P63/mmc Ti2AlN(0001) on F-43m InSb(111)A / r2SCAN+rVV10 / shortest distance across: 2.79 Å
MoBr6 (P-31m), at 3 GPa / LDA (remark: without LO-TO splitting) / highest zone-center phonon: 247 cm-1
Ba3Ge4O6 (#2) / r2SCAN / volume: 19 Å³/atom
HfI4 (#15), Ho incorporated on the Hf sublattice / r2SCAN+rVV10 with HSE06 band edges (remark: further charges may be stable; 4f levels left out) / transition level above valence band (0/-1): 1.12 eV / transition level below conduction band (0/-1): 1.74 eV
RuB (#194) / r2SCAN+rVV10 / volume: 10 Å³/atom
FeIrS4 (#14) / HSE06 / theoretical band gap: 0.0 eV
Rb3La2UTe6 (#12) / HSE06 / theoretical band gap: 1.4 eV
AgAuO2 (#14), Cl incorporated on the O sublattice / r2SCAN with HSE06 band edges (remark: further charges may be stable) / transition level above valence band (+1/0): 1.57 eV / transition level below conduction band (+1/0): 0.24 eV
La2AgSb4 (#115) / r2SCAN+rVV10 / absorption of a small sphere in water (400 to 700 nm): 18 μm²/μm³ / absorption of a small sphere in water (700 to 1350 nm): 8.0 μm²/μm³
Pd5SnSi (#123) / r2SCAN + SOC (remark: The undoped crystal's own electrons and holes change the coefficient by 10 μV/K or more up to 10²⁰ per cm³ at 300 K, up to 10²¹ at 600 K and up to 10²¹ at 900 K, and the second set's often at heavier doping and lower temperature too. Those values hang on the overlap, and on giving electrons and holes the same relaxation time) / undoped Seebeck coefficient (300 K): 4 μV/K / undoped Seebeck coefficient (600 K): 7 μV/K / undoped Seebeck coefficient (900 K): 9 μV/K
CsRbRuF6 (#149) / HSE06 / theoretical least direct gap: 2.53 eV
Fe4Ga3Ge (P4/mmm) / TM / density of states within about 0.2 eV of the Fermi level: 0.911 states/eV per atom / spin polarisation near the Fermi level: -57.00 % / largest spin moment on one atom: 0.762 μB
Fe6CoRu (#166) / r2SCAN / interband ε2 (3 eV): 17 / interband ε2 (5 eV): 6.8
Ag2Cu2F7 (#8) / r2SCAN+U / volume: 14 Å³/atom
amorphous Al0.5Ta0.5O1.71N0.19 on 4H-SiC / r2SCAN with hybrid band edges (remark: a learned potential made the glass; this method failed a lab check: barrier for electrons) / electron barrier: 0.246 eV
delafossite CuAlO2 (#166), -0.8% uniaxial deformation along [11-20] / AM05 / energy relative to the unstrained cell: 0.459 meV/atom / uniaxial stress, positive in tension: -2.220 GPa
TlMnBr3 (#221) / SCAN / magnetic moment: 0.0 μB/atom
Li2LaNpTe4 (#10) / r2SCAN+rVV10 / sizes of spin moments (with spin-orbit coupling, Np): 3.69 μB
PdCu3Zn4 (#123) / r2SCAN / wavelength (dip in reflectance): 440 nm / reflectance (dip in reflectance): 27 %
paraelectric SbSI (#62), negative charge carriers (e⁻) / HSE06 + SOC / Seebeck coefficient at 900 K (doping 1e+18 per cm³): -644 μV/K / Seebeck coefficient at 900 K (doping 1e+19 per cm³): -446 μV/K / Seebeck coefficient at 900 K (doping 1e+20 per cm³): -250 μV/K / Seebeck coefficient at 900 K (doping 1e+21 per cm³): -80 μV/K
Cs2Zn2SbP (#187), with the lattice vectors of Cs2Zn2AsP / AM05 / density of states within about 0.2 eV of the Fermi level: 0.093 states/eV per atom
Hf2Cr4Al3C3 (#15) / r2SCAN / elastic constant (C11): 333 GPa / elastic constant (C12): 51.1 GPa / elastic constant (C13): 67.5 GPa / elastic constant (C22): 337 GPa / elastic constant (C23): 70.1 GPa / elastic constant (C33): 314 GPa
AgGaTe2 (I-42d), (110) surface / r2SCAN (remark: on (110), C next to Ga, H to Te) / energy of CH4's fragments side by side in r2SCAN: 0.83 eV
Zn3Ni4Sb2O12 (C2/c) / r2SCAN+U / magnetic moment: 0.0 μB/atom
Y2Fe2Si2C (#12) / r2SCAN / elastic constant (C11): 218 GPa / elastic constant (C12): 44.0 GPa / elastic constant (C13): 37.8 GPa / elastic constant (C22): 239 GPa / elastic constant (C23): 83.5 GPa / elastic constant (C33): 194 GPa
TiO2 (#141), vacancy-mediated C diffusion on the O sublattice, anatase, neutral / HSE06 / migration barrier (along [0 1 0]): 2.02 eV / top of the highest hop in which the guest moves: 1.12 eV
YbMgSn (P-62m) / r2SCAN / volume: 26 Å³/atom
AgLaOS(001) (P4/nmm) on RbI(100) (Fm-3m) / r2SCAN+rVV10 / work of separation: 0.44 J/m² / shortest distance across: 2.82 Å / interface dipole: 0.93 eV
AcHS (#194), evaluated at temperature T = 600 K / r2SCAN / lattice thermal conductivity: 3.7 W/(m K) / isotopically pure lattice thermal conductivity: 3.7 W/(m K) / lattice thermal conductivity in 100 nm grains: 2.7 W/(m K) / lattice thermal diffusivity: 2.0 mm²/s / isochoric heat capacity: 1.80 MJ/(m³ K) / heat capacity weighted anharmonic linewidth percent of frequency: 3.5
NiAl(110) (Pm-3m) on Mg2Sn(111) (Fm-3m) / r2SCAN+rVV10 (remark: this method failed a lab check: work of separation) / work of separation: 1.33 J/m²
Sm3CuSiS7 (#173) / r2SCAN / field gradient Vzz (Cu): 8.65 ×10²¹ V/m² / field gradient's asymmetry (Cu): 0.00 / quadrupole coupling size (Cu): 46.0 MHz / highest NQR line (Cu): 23.0 MHz / field gradient Vzz (Si): -0.94 ×10²¹ V/m² / field gradient's asymmetry (Si): 0.00
Cd3ZnF8 (#221) / r2SCAN / field gradient Vzz (Cd): 2.14 ×10²¹ V/m² / field gradient's asymmetry (Cd): 0.00 / field gradient Vzz (Zn): 0.00 ×10²¹ V/m² / field gradient Vzz (F): 1.69 ×10²¹ V/m² / field gradient's asymmetry (F): 0.00